Simulation summary

## CdBeGe<sub>2</sub>As<sub>4</sub> (space group I-4)
r2SCAN+rVV10 results
density: 5.30 g/cm³
energy above competing phases: 38 meV/atom
cohesive energy: 3.35 eV/atom

## Na4BaSb2 (space group R-3m)
HSE06 results
density: 3.553 g/cm³
mean distance to the nearest neighbour: 3.193 Å
lattice constant a: 5.289 Å
lattice constant c: 27.37 Å
mean distance from the Sb site to its 10 nearest neighbours: 3.395 Å

## amorphous Ge46Ga12Sb11Se31
r2SCAN+rVV10 results
remark: a learned potential made the glass
density: 5.10 g/cm³

## BiYbLi (space group Pnma)
r2SCAN+rVV10 results
density: 8.71 g/cm³
energy above competing phases: -61 meV/atom
cohesive energy: 3.03 eV/atom
states at Fermi level: 0.22 per eV per atom

## amorphous antimony-tellurium-selenium-sulfur (52 at.% Sb, 14 at.% Te, 21 at.% Se and 13 at.% S)
r2SCAN+rVV10 results
remark: a learned potential made the glass
density: 5.394 g/cm³
Young's modulus: 21.516 GPa
mean coordination: 2.672
mean bond length: 2.738 Å
formation energy: -0.073 eV/atom

## amorphous germanium-selenium-sulfur (10 at.% Ge, 57 at.% Se and 33 at.% S)
r2SCAN+rVV10 results
remark: a learned potential made the glass
density: 3.553 g/cm³
Young's modulus: 12.446 GPa
mean coordination: 2.203
mean bond length: 2.280 Å
formation energy: -0.002 eV/atom

## amorphous Sn<sub>26.7</sub>Hf<sub>6.7</sub>O<sub>66.7</sub>
r2SCAN+rVV10 results
remark: a learned potential made the glass
density: 7.120 g/cm³
Young's modulus: 137.790 GPa
mean coordination of the cations: 5.970
mean bond length: 2.079 Å
formation energy: -2.133 eV/atom

## Cu<sub>3</sub>CsSe<sub>2</sub> (space group P-3m1)
r²SCAN results
density: 4.490 g/cm³
mean distance to the nearest neighbour: 2.513 Å
lattice constant a: 5.322 Å
mean distance from the Se site to its 3 nearest neighbours: 2.290 Å

## Ga<sub>5</sub>Hf<sub>14</sub>Sc<sub>2</sub>C<sub>10</sub>Br (space group P-6m2)
r²SCAN results
density: 10.61 g/cm³
energy above competing phases: 26 meV/atom
cohesive energy: 6.86 eV/atom
states at Fermi level: 0.22 per eV per atom

## Zn<sub>2</sub>CuYTe<sub>4</sub> (space group R3m)
r2SCAN+rVV10 results
density: 5.90 g/cm³
energy above competing phases: 21 meV/atom
cohesive energy: 3.52 eV/atom

## YCoGeO5 (space group Pbam)
r²SCAN results
density: 5.91 g/cm³
energy above competing phases: 1 meV/atom
cohesive energy: 5.74 eV/atom

## InRbCs<sub>2</sub>F<sub>6</sub> (space group Fm-3m)
HSE06 results
density: 4.431 g/cm³
mean distance to the nearest neighbour: 2.404 Å
lattice constant a: 9.545 Å
mean distance from the In site to its 6 nearest neighbours: 2.081 Å